Computed values

compound  symmetry  method  remark  result
L12 PtFe3  Pm-3m, no. 221  SevenNet-0 (machine-learned potential)  -  volume of the conventional unit cell 52.31 Å³; number of formula units Z 1; volume per atom 13.08 Å³
GaCl2  Pnna, no. 52  PET-OMat-S (machine-learned potential)  -  volume of the conventional unit cell (24 atoms) 759.9 Å³; volume per atom 31.66 Å³
Heusler MnRh2Ge  Fm-3m  DFT-PBEsol  -  volume of the conventional unit cell (16 atoms) 215.3 Å³
Ga5NAs4  I-4m2, no. 119  PET-MAD-S 1.6 (machine-learned potential)  -  volume of the conventional unit cell (Z = 2) 401.2 Å³
MnFeNiO4  Imma, no. 74  MACE-MPA-0 (machine-learned potential)  -  volume of the conventional unit cell (Z = 4) 310.0 Å³; volume per atom 11.07 Å³
NaNbS2  P6_3/mmc, no. 194  DFT-r2SCAN  -  volume of the conventional unit cell (Z = 2) 143.0 Å³; volume per atom 17.88 Å³
CdZnSSe  R3m, no. 160  Stillinger-Weber (force field)  -  volume of the conventional unit cell (hexagonal axes) 283.2 Å³; number of atoms in the cell 12
Co3Ni2  P-3m1, no. 164  PET-OMat-S (machine-learned potential)  -  volume of the conventional unit cell 107.9 Å³; number of formula units Z 2
HgGeTeO6  P312, no. 149  SCAN  -  volume of the conventional unit cell (9 atoms) 111.5 Å³
PbGeO4  Pmn2_1, no. 31  AM05  -  volume of the conventional unit cell (Z = 2) 145.1 Å³
CdPd7BrF15  P1, no. 1  r2SCAN0  -  volume of the conventional unit cell (24 atoms) 317.5 Å³; volume per atom 13.23 Å³
VH4O2Cl2  C2/m, no. 12  SevenNet-0 (machine-learned potential)  not the ground state  volume of the conventional unit cell 243.5 Å³; number of atoms in the cell 18
In2Te3  P-3m1, no. 164  r2SCAN+D3(BJ)  -  volume of the conventional unit cell 157.6 Å³; number of atoms in the cell 5
ZnIBr  I-42d, no. 122  DFT-r2SCAN  -  volume of the conventional unit cell (48 atoms) 3123 Å³
PtBiTe  Pmn21  mBEEF  -  volume of the conventional unit cell (6 atoms) 153.0 Å³; volume per atom 25.50 Å³
Al3B3N3Sb2P  P-62m  PBE+D3(BJ)  -  volume of the conventional unit cell 182.7 Å³; number of formula units Z 1
NbTaC2  R3m, no. 160  DFT-PBE  -  volume of the conventional unit cell (hexagonal axes) 169.3 Å³; number of atoms in the cell 12
Fe3As  Pm-3n, no. 223  DFT-PBEsol  -  volume of the conventional unit cell (Z = 2) 93.04 Å³; volume per atom 11.63 Å³
Cs2Cu3CoF10  P-1  r2SCAN+U  -  volume of the conventional unit cell (Z = 1) 247.4 Å³
Sc2YAlN4  Cmm2, no. 35  DFT-PBEsol  doubtful: it relaxed to a cell whose proportions differ from the given one's by over 8%  volume of the conventional unit cell 552.1 Å³; number of atoms in the cell 48; volume per atom 11.50 Å³
YAl2ThO5N  Pmc21  DFT-r2SCAN  -  volume of the conventional unit cell 213.4 Å³; number of atoms in the cell 20
BeMg2Te2Se  Cm, no. 8  DFT-r2SCAN  -  volume of the conventional unit cell 662.0 Å³; number of atoms in the cell 24
GaAlO3  Cm, no. 8  SevenNet-l3i5 (machine-learned potential)  -  volume of the conventional unit cell 206.1 Å³; number of atoms in the cell 20; volume per atom 10.30 Å³
LuGeCl7  R-3, no. 148  HSEsol  -  volume of the conventional unit cell (hexagonal axes) 2135 Å³; number of formula units Z 6
Mg2Cd3ZnS6  P2/m, no. 10  SevenNet-0 (machine-learned potential)  -  volume of the conventional unit cell (12 atoms) 238.1 Å³; volume per atom 19.84 Å³
Cu2ZrCl6  C2/m  r2SCAN+rVV10  -  volume of the conventional unit cell (Z = 2) 418.3 Å³
Ni6SiGe2  P-6  DFT-PBE  -  volume of the conventional unit cell 106.2 Å³; number of atoms in the cell 9
MgSc5Cu3Ni3  Imm2, no. 44  DFT-PBEsol  -  volume of the conventional unit cell 375.8 Å³; number of formula units Z 2
MgNi2  Fd-3m, no. 227  DFT (LDA)  -  volume of the conventional unit cell 292.7 Å³; number of formula units Z 8
Cd8Si8Sb15O  C2, no. 5  HSEsol  -  volume of the conventional unit cell 1796 Å³; number of formula units Z 2
MnFe2Si  Fm-3m, no. 225  WC  -  volume of the conventional unit cell (Z = 4) 170.8 Å³
Sr2PbTiO6  P4mm, no. 99  DFT-PBE  -  volume of the conventional unit cell 150.9 Å³; number of formula units Z 1